DFT results

Cd2SrS3 in Immm, no. 71; SOGGA11; lowest optical phonon at the zone centre (negative if imaginary): 51.55 cm⁻¹
NiSn(BO3)2 in R-3; r²SCAN+U; effective density of valence states at 300 K: 1.7e+20 per cm³; distance to the next valence band of its spin: 0.33 eV; distance to the valence top of the other spin: 0.33 eV
CsCl-type CoSi in Pm-3m, no. 221; r²SCAN + SOC; orbital moments (spins along a, Co): 0.016 μB; orbital moments (spins along a, Si): 0.003 μB
2H-WSe2 in P63/mmc, on the r2SCAN+rVV10 structure; r²SCAN0; theoretical band gap: 2.25 eV; vs measured: band gap 1.2 eV (indirect)
Sc3VPt12 in P4/mmm, no. 123; r2SCAN; field gradient Vzz (V): -3.09 ×10²¹ V/m²; field gradient's asymmetry (V): 0.00; quadrupole coupling size (V): 3.89 MHz; highest NQR line (V): 0.833 MHz
defect chalcopyrite ZnAl2Te4, H_i defect, in the growth that favours it most; r²SCAN+rVV10 with HSE06 band edges; formation energy with Fermi level in mid gap: 1.63 eV
PtSeS in P3m1, no. 156, temperature: 600, bands: hse06, doping: 20; Boltzmann transport at a constant relaxation time (r²SCAN's bands fitted to HSE06's, with spin-orbit coupling); Seebeck coefficient with 10²⁰ holes per cm³ at 600 K from the bands alone: 194 μV/K; conductivity mass with 10²⁰ holes per cm³ at 600 K: 0.64 mₑ; complexity factor with 10²⁰ holes per cm³ at 600 K: 1.9; peak power factor with holes at 600 K for 10 fs: 22.7 μW/(cm K²); peak power factor with holes at 600 K for 10 fs along the best axis: 25.5 μW/(cm K²); ratio of the best axis's peak power factor with holes at 600 K to the worst axis's at that doping: 1.4
Ni2SSe2 in R-3m, no. 166; r²SCAN+rVV10; theoretical band gap: 0.00 eV
TlCeHgSe3 in Cmcm, no. 63; r²SCAN+rVV10; mean Bader charge (Tl): 0.62 e; mean Bader charge (Ce): 1.79 e; mean Bader charge (Hg): 0.21 e; mean Bader charge (Se): -0.87 e
PtAs2 in Pa-3, O on As's site; r²SCAN with HSE06 band edges (remark: further charges may be stable); transition level above valence band (+1/0): 0.61 eV; transition level below conduction band (+1/0): 0.00 eV
Sr2BiGeSe5 in Cmc21, no. 36; r²SCAN+rVV10; states at Fermi level with spin-orbit coupling: 0.12 per eV per atom
ordered Sn0.75Si0.25O2 in Immm, no. 71; r2SCAN; energy of formation: -2.03 eV/atom